{"formula": "Cu17Mg7O24", "sg": "Pmm2", "xc": "r2SCAN", "magnetization M [μB per atom]": 0.02}
{"formula": "C11H15NO5", "sg": "#2", "xc": "r²SCAN+rVV10", "n(N 2p) per atom summed over filled states": 3.2, "DOS-weighted average of E − E_VBM over occupied N 2p states [eV]": -6.33}
{"formula": "AgHg2GaSe2S2", "sg": "#8", "case": "keeping the AgHg2InSe2S2 lattice", "xc": "HISS", "theoretical lowest direct band-gap energy E_dir [eV]": 0.975}
{"formula": "intermetallic Sc2RhZn", "sg": "#123", "xc": "r2SCAN", "K0 [GPa]": 107}
{"formula": "intermetallic LaY2In", "sg": "#123", "xc": "r2SCAN", "n(In 5s) per atom summed over filled states": 1.2, "centre of gravity of the occupied In 5s states with respect to the Fermi energy [eV]": -5.66, "n(In 5p) per atom summed over filled states": 2.3, "centre of gravity of the occupied In 5p states with respect to the Fermi energy [eV]": -1.84}
{"formula": "Ca3RuCu2", "sg": "P-1", "xc": "r2SCAN", "remark": "the magnetic order is undecided", "site magnetic moment (max.) [μB]": 0.62, "spontaneous magnetization [T]": 0.06, "abs((N_↑ − N_↓)/(N_↑ + N_↓)) at EF [%]": 5, "FM stabilisation energy against the most favourable competing order [meV per magnetic atom]": 2}
{"formula": "ordered W0.25Mo0.75Te0.5Se1.5", "sg": "#156", "xc": "r²SCAN+SOC", "remark": "The undoped crystal's own electrons and holes change the coefficient by 10 μV/K or more up to 10¹⁸ per cm³ at 600 K and up to 10²⁰ at 900 K, and the second set's often at heavier doping and lower temperature too. Those values, of which some even have their sign reversed, hang on the gap, and on giving electrons and holes the same relaxation time. r2SCAN usually makes a gap too narrow. HSE06 gives these bands a gap of 0.83 eV", "undoped electrical conductivity over relaxation time at room temperature [×10¹⁸ per Ω m s]": 5e-05, "undoped electrical conductivity over relaxation time at 600 K [×10¹⁸ per Ω m s]": 0.034, "undoped electrical conductivity over relaxation time at 900 K [×10¹⁸ per Ω m s]": 0.36}
{"formula": "chalcopyrite CuAlSe2", "case": "Al self-interstitial, under the most favorable growth conditions for the defect", "xc": "r²SCAN with HSE06 band edges", "formation energy (EF = Eg/2) [eV]": 3.90}